1. monoclinic Ba₄FeCoO₆ in C2/m, #12: r2SCAN+rVV10 magnetic moment per atom 0.4 Bohr magnetons per atom
2. orthorhombic Cu₂CdSiS₂Se₂ in Fmm2, #42, at 0.5 GPa: SevenNet-l3i5 (machine-learned potential) V/N 21 Å3/atom